La6AsP2Sb3 (C2/m); HISS; unit-cell volume (24 atoms): 756.1 Å³
ZrHfSeSTe2 (C2/m); r2SCAN+D3(BJ); conventional cell volume: 653.0 Å³; number of formula units Z: 4